Simulation summary

monoclinic NaSc6HfTa2C6F6 in C2/m, #12 was studied in r²SCAN, where its formation energy from the elements equals -2.14 eV/atom.
orthorhombic Fe2ReIn in Cmcm, #63 was studied in r²SCAN, where its formation energy from the elements equals 0.04 eV/atom.
orthorhombic PaNiAg4 in Cmcm, #63 was studied in r²SCAN, where its formation energy from the elements equals -0.07 eV/atom.
tetragonal Hg2CdTeSe2 in I-4m2, #119 was studied in r²SCAN+rVV10, where its formation energy from the elements equals -0.36 eV/atom.
Rb2PaSnSe4 in P2/m was studied in r²SCAN+rVV10, where its formation energy from the elements equals -1.32 eV/atom.
Within r²SCAN+U, Ni5O8 in Imm2 is found to have a formation energy from the elements of -0.85 eV/atom.
monoclinic PrRuO4 in P21/c, #14 was studied in r²SCAN+U, where its formation energy from the elements equals -2.15 eV/atom.
Within r²SCAN, triclinic Cd2Zn3Te2O3 in P1, #1 is found to have a formation energy from the elements of -0.94 eV/atom.
Within HSE06+D3, HgWI6 in P-1 is found to have a formation energy from the elements of -0.16 eV/atom.
rhombohedral Fe5Ge2 in R-3m, #166 was studied in r²SCAN+rVV10, where its formation energy from the elements equals -0.04 eV/atom.
monoclinic Cu2GaTe2Se in Cc, #9 was studied in r²SCAN+rVV10, where its formation energy from the elements equals -0.30 eV/atom.
monoclinic Ca5Mg in C2/m, #12 was studied in LDA (remark: doubtful: it includes the strain energy of another functional's geometry), where its formation energy from the elements equals 0.02 eV/atom.